r2SCAN predicts that BaCaSi in Pnma has a cell volume per atom of 33.1 Å³/atom. HSE06 gives a lithium atom occupying a calcium lattice site in Ca$_{3}$Ga$_{2}$N$_{4}$ in C2/c (site 4e at 0 0.1 0.25) a (0/−1) level relative to the valence band maximum of 0.03 eV and a (0/−1) level's depth below the conduction band minimum of 3.15 eV. PBEsol gives c-Zr3N4 in I-43d (+1% biaxial strain in the (001) plane) a frequency of the lowest Γ-point optical mode (negative values denote imaginary frequencies) of 133.7 1/cm. PBEsol predicts that Ge3C in P63mc has a frequency of the lowest Γ-point optical mode (negative values denote imaginary frequencies) of 50.34 1/cm, an ab-plane electron-phonon resistivity at 300 K of 44.30 uOhm cm, a 300 K lattice-scattering resistivity along c of 160.4 uOhm cm, an electron-phonon coupling constant λ of 0.466 and an electron mean free path at 300 K of 5.719 nm.